{"compound": "CaWO4(001)/Ir(111) interface", "method": "r²SCAN+rVV10", "remark": "this method failed a lab check: a work of adhesion's change between two substrates", "work of separation [J/m²]": 0.66, "work of adhesion (at most twice the metal's surface energy) [J/m²]": 0.66, "contact angle [degrees]": 141}
{"compound": "cubic Mo3Ga(100) with a hexagonal V2AlC(0001) overlayer", "method": "r²SCAN+rVV10", "work of separation [J/m²]": 5.14, "shortest distance across [Å]": 2.56, "contact potential [eV]": 0.14}
{"compound": "hexagonal ScAl3C3(0001) with a trigonal TiS2(0001) overlayer", "method": "r²SCAN+rVV10", "work of separation [J/m²]": 1.92, "shortest distance across [Å]": 2.70}
{"compound": "rhombohedral KNO3(11-20) with a hexagonal MoP(10-11) overlayer", "method": "r²SCAN+rVV10", "remark": "this method failed a lab check: work of separation", "work of separation [J/m²]": 0.70}
{"compound": "Fm-3m Pd(100) on P4/nmm BaZrN2(001)", "method": "r²SCAN+rVV10", "remark": "this method failed a lab check: work of separation", "work of separation [J/m²]": 1.77}
{"compound": "hexagonal Ti2AlC(0001) with a cubic ThRh3(111) overlayer", "method": "r²SCAN+rVV10", "work of separation [J/m²]": 4.59, "shortest distance across [Å]": 2.45, "contact potential [eV]": -1.15}
{"compound": "cubic InAs(110) with a cubic CdS(110) overlayer", "method": "r²SCAN+rVV10", "work of separation [J/m²]": 1.20, "shortest distance across [Å]": 2.56, "interface dipole [eV]": 0.251}
{"compound": "P63/mmc Cr2AlC(0001) on P42/nmc HfO2(101)", "method": "r²SCAN+rVV10", "remark": "this method failed a lab check: work of separation", "work of separation [J/m²]": 2.27}
{"compound": "P-3m1 PtSe2(0001) on R-3m Bi2GeTe4(0001)", "method": "r²SCAN+rVV10", "remark": "this method failed a lab check: work of separation", "work of separation [J/m²]": 0.27}
{"compound": "rhombohedral RbSmS2(10-14) with a hexagonal PbI2(0001) [4H polytype] overlayer", "method": "r²SCAN+rVV10", "work of separation [J/m²]": 0.227, "shortest distance across [Å]": 3.53, "interface dipole [eV]": -0.000356}
{"compound": "TaN(10-10) (P-6m2) with a cubic Pt(111) overlayer", "method": "r²SCAN+rVV10", "work of separation [J/m²]": 2.80, "shortest distance across [Å]": 2.05, "contact potential [eV]": 0.291}
{"compound": "Pnma YScO3(001) on Fm-3m KH(100), fit 3", "method": "r²SCAN+rVV10", "work of separation [J/m²]": 0.592, "shortest distance across [Å]": 2.19, "interface dipole [eV]": 1.89}
{"compound": "tetragonal PtS(101) with a cubic HoS(100) overlayer", "method": "r²SCAN+rVV10", "remark": "this method failed a lab check: work of separation", "work of separation [J/m²]": 2.17}
{"compound": "cubic Cu(111) with a cubic LaSe(100) overlayer, fit 2", "method": "r²SCAN+rVV10", "work of separation [J/m²]": 1.74, "shortest distance across [Å]": 2.74, "contact potential [eV]": -2.69}
{"compound": "hexagonal WC(10-11) with a cubic LaZn(100) overlayer", "method": "r²SCAN+rVV10", "work of separation [J/m²]": 3.28, "shortest distance across [Å]": 2.69, "contact potential [eV]": -1.22}
{"compound": "orthorhombic Sb2Se3(100) with a cubic ErAs(100) overlayer", "method": "r²SCAN+rVV10", "remark": "this method failed a lab check: work of separation", "work of separation [J/m²]": 0.478}
{"compound": "LaPO4(010)/Ni(111) interface", "method": "r²SCAN+rVV10", "remark": "this method failed a lab check: a work of adhesion's change between two substrates", "work of separation [J/m²]": 0.790, "work of adhesion (at most twice the metal's surface energy) [J/m²]": 0.792, "contact angle [degrees]": 133}
{"compound": "tetragonal ZrO2(100) with a tetragonal CaWO4(001) overlayer, fit 2", "method": "r²SCAN+rVV10", "work of separation [J/m²]": 0.977, "shortest distance across [Å]": 2.24, "interface dipole [eV]": 0.434}
{"compound": "rhombohedral RbNdS2(10-14) with a trigonal TiTe2(0001) overlayer", "method": "r²SCAN+rVV10", "remark": "this method failed a lab check: work of separation", "work of separation [J/m²]": 0.313}
{"compound": "cubic Mo3Ga(111) with a trigonal Zr5Te6(10-10) overlayer", "method": "r²SCAN+rVV10", "work of separation [J/m²]": 2.85, "shortest distance across [Å]": 2.63, "contact potential [eV]": 0.18}
{"compound": "cubic BaTe(100) with a tetragonal BaS3(001) overlayer", "method": "r²SCAN+rVV10", "work of separation [J/m²]": 0.37, "shortest distance across [Å]": 3.15, "interface dipole [eV]": 0.15}
{"compound": "tetragonal Ag4SiO4(110) with an orthorhombic W2C(010) overlayer", "method": "r²SCAN+rVV10", "remark": "this method failed a lab check: work of separation", "work of separation [J/m²]": 3.00}
{"compound": "tetragonal CaHCl(001) with a hexagonal Dy(10-10) overlayer", "method": "r²SCAN+rVV10", "remark": "this method failed a lab check: work of separation", "work of separation [J/m²]": 0.430}
{"compound": "hexagonal WS2(0001) with a monoclinic Ta2O5(100) overlayer", "method": "r²SCAN+rVV10", "work of separation [J/m²]": 0.383, "shortest distance across [Å]": 2.96, "interface dipole [eV]": 0.127}